[DFT-r2SCAN] rhombohedral BBe₂N (space group R-3m), (0001)-oriented surface: surface energy = 1.15 J/m²
[DFT-r2SCAN] orthorhombic GePtY (space group Imm2): resistivity times mean free path along worst axis = 53.5 ×10⁻¹⁶ Ω m²
[DFT-r2SCAN] rhombohedral Fe₄Rh (space group R-3m): mean Bader charge (Fe) = 0.22 e, mean Bader charge (Rh) = -0.88 e
[r²SCAN with hybrid band edges] amorphous Zr1O1.45N0.36 on InGaSb2 (remark: a learned potential made the glass; this method failed its lab check): electron barrier = 2.057 eV, hole barrier = 1.962 eV
[DFT-r2SCAN] Ca2Pd3Ag (space group R-3m): energy of formation = -0.62 eV per atom
[DFT-r2SCAN] tetragonal Ga₂NiRh (space group P4/mmm): wavelength (dip in reflectance) = 570 nm, reflectance (dip in reflectance) = 47 %
[HSE06 with spin–orbit coupling] SiGe (Ge fraction 0.5625)–Si₀.₂₈₁₂₅Ge₀.₅₉₃₇₅Sn₀.₁₂₅ heterointerface, pseudomorphic on Si₀.₂₅Ge₀.₇₅(110): calculated first layer's gap = 0.958 eV
[r²SCAN+rVV10] orthorhombic ordered Sr₁.₅Ca₀.₅Sb (space group Immm): field gradient Vzz (Ca) = 0.75 ×10²¹ V/m², field gradient's asymmetry (Ca) = 0.64, quadrupole coupling size (Ca) = 0.741 MHz, highest NQR line (Ca) = 0.152 MHz, field gradient Vzz (Sb) = 3.53 ×10²¹ V/m², field gradient's asymmetry (Sb) = 0.53
[DFT-r2SCAN] monoclinic BiIn₆Sn₂ (space group C2/c): volume = 28.1 Å³ per atom
[DFT-r2SCAN] pyrochlore neodymium stannate: rms displacement along one axis at 0 K (Nd) = 0.033 Å, rms displacement along one axis at 0 K (Sn) = 0.029 Å, rms displacement along one axis at 0 K (O) = 0.054 Å
[DFT-r2SCAN] amorphous Ti70Si30 oxide (remark: a learned potential made the glass): static dielectric constant = 14.289
[r²SCAN+U] cubic Mg₃NiO₄ (space group Pm-3m): field gradient Vzz (Mg) = -0.105 ×10²¹ V/m², field gradient's asymmetry (Mg) = 0.00, quadrupole coupling size (Mg) = 0.506 MHz, highest NQR line (Mg) = 0.152 MHz, field gradient Vzz (Ni) = 0.00 ×10²¹ V/m²
[DFT (LDA)] tetragonal ordered Ga₀.₈Al₀.₂As (space group I-4), +1.5% biaxial strain in the (001) plane: mean electron mass = 0.04 electron masses
[HSE06 with spin–orbit coupling] CaPtGe2 (space group Immm): undoped conductivity over relaxation time (a, 300 K) = 510 ×10¹⁸ per Ω m s, undoped conductivity over relaxation time (a, 600 K) = 510 ×10¹⁸ per Ω m s, undoped conductivity over relaxation time (a, 900 K) = 500 ×10¹⁸ per Ω m s, undoped conductivity over relaxation time (b, 300 K) = 120 ×10¹⁸ per Ω m s, undoped conductivity over relaxation time (b, 600 K) = 120 ×10¹⁸ per Ω m s, undoped conductivity over relaxation time (b, 900 K) = 120 ×10¹⁸ per Ω m s
[r²SCAN+rVV10] trigonal ordered Rb₀.₅Na₀.₅ZnSb (space group P-3m1): shear modulus = 22.1 GPa, Young's modulus = 53.4 GPa, Poisson ratio = 0.21, density = 4.65 g/cm³, hydrostatic bulk modulus = 24.2 GPa, universal anisotropy index = 2.1
[DFT-r2SCAN] hexagonal Ca₃In₃RhSn₂ (space group P-62m): electrons per atom (filled shells, Sn 5s) = 1.5, band centre from the Fermi level (filled shells, Sn 5s) = -7.20 eV, electrons per atom (filled shells, Sn 5p) = 3.5, band centre from the Fermi level (filled shells, Sn 5p) = -1.90 eV
[r²SCAN+rVV10] La4As2O4S5 (space group P1), (01-2) surface: surface energy = 0.75 J/m²
[r²SCAN+rVV10] Hf₁₇.₅Si₈Lu₄.₉Al₄.₅O₆₅.₁ glass (remark: a learned potential made the glass; this method failed its lab check; its conductivities tend to be low): Allen-Feldman thermal conductivity (100 K) = 0.338 W/(m K), Allen-Feldman thermal conductivity (150 K) = 0.462 W/(m K), Allen-Feldman thermal conductivity (200 K) = 0.559 W/(m K), Allen-Feldman thermal conductivity (250 K) = 0.631 W/(m K), Allen-Feldman thermal conductivity (400 K) = 0.753 W/(m K), Allen-Feldman thermal conductivity (500 K) = 0.793 W/(m K)
[DFT-r2SCAN] tetragonal BCHf₂ (space group I4₁/amd): calculated band gap = 0.00 eV
[r²SCAN+rVV10] trigonal Bi₂Ca₂Sr (space group P-3m1): rms displacement along one axis at 0 K (Sr) = 0.049 Å, rms displacement along one axis at 0 K (Ca) = 0.056 Å, rms displacement along one axis at 0 K (Bi) = 0.038 Å
[r²SCAN+rVV10] C10H10Cl2CuN2 (space group P21/c): energy above hull = 238 meV/atom, cohesive energy = 4.80 eV/atom, density = 1.83 g/cm³
[r²SCAN+U] triclinic Ca₄O₁₁Ti₄ (space group P1): net moment = 0.00 μB per atom
[r²SCAN+rVV10] monoclinic Cl₆KMgPd (space group C2): distance to the next valence band of its spin = 0.89 eV
[DFT-r2SCAN] Mg3Au4Sn (space group Im-3m): nearest neighbours (Au–Sn) = 2.88 Å, nearest neighbours (Mg–Au) = 2.88 Å